Computed values

1. Tm6ReO12 in R-3: DFT (r2SCAN) net moment without 4f moments 1 μB per formula unit, magnetisation without 4f moments 0.048 T
2. BaTbMn2O5 in P4/nmm: r²SCAN+U net moment without 4f moments 0.00 μB per formula unit
3. TmFe2B2 in I4/mmm: DFT (r2SCAN) net moment without 4f moments 3.26 μB per formula unit, magnetisation without 4f moments 0.68 T, spin polarisation at Fermi level percent without 4f moments 31
4. perovskite-type PrRh3B: DFT (r2SCAN) net moment without 4f moments 0.62 μB per formula unit, magnetisation without 4f moments 0.094 T, spin polarisation at Fermi level percent without 4f moments -20
5. Tb3Co3Ga in Cmcm: DFT (r2SCAN) net moment without 4f moments 2.95 μB per formula unit, magnetisation without 4f moments 0.26 T, spin polarisation at Fermi level percent without 4f moments -6
6. K2HoPuO6 in Fm-3m: DFT (r2SCAN) net moment without 4f moments 0.00 μB per formula unit
7. Tb2Ti3Ge4 in Pnma: DFT (r2SCAN) net moment without 4f moments 2.4 μB per formula unit, magnetisation without 4f moments 0.16 T, spin polarisation at Fermi level percent without 4f moments -2
8. pyrochlore Sm2Tc2O7: DFT (r2SCAN) net moment without 4f moments 0.00 μB per formula unit
9. Pm6NiSi2S14 in P3: DFT (r2SCAN) net moment without 4f moments 2 μB per formula unit, magnetisation without 4f moments 0.046 T
10. TmFe4Ge2 in P42/mnm: DFT (r2SCAN) net moment without 4f moments 9.82 μB per formula unit, magnetisation without 4f moments 1.10 T, spin polarisation at Fermi level percent without 4f moments -33